With r2SCAN+U+rVV10, we obtain for MnGe2Se4 [R-3m] a cell volume (hexagonal axes, 21 atoms) of 458.2 Å³.
With GGA-PBEsol, we obtain for AgSn3Zr5 [P6_3/mcm] a cell volume (18 atoms) of 380.1 Å³.
Calculations on Al2LaO6Y [Imm2] with GGA-PBEsol yield a cell volume of 209.5 Å³ and a number of formula units Z of 2.
Calculations on NY5 [C2/m] with PET-MAD-S 1.6 (machine-learned potential) yield a cell volume (Z = 2) of 326.5 Å³.
Calculations on NbO4Pb2 [I4/mmm] with HSE06 hybrid DFT yield a cell volume (14 atoms) of 210.4 Å³.
Calculations on F6Li2W [P312] with MACE-MPA-0 (machine-learned potential) (remark: doubtful: it relaxed to a cell whose proportions differ from the given one's by over 8%) yield a cell volume of 108.0 Å³, a number of atoms in the cell of 9 and a volume per atom of 12.00 Å³.
With rev-vdW-DF2, we obtain for Bi2GeIn2Te7 [P-3m1] a cell volume of 383.1 Å³, a number of formula units Z of 1 and a volume per atom of 31.93 Å³.
With vdW-DF-cx, we obtain for Zn2P2S6 [C2/m] a cell volume of 390.8 Å³ and a number of atoms in the cell of 20.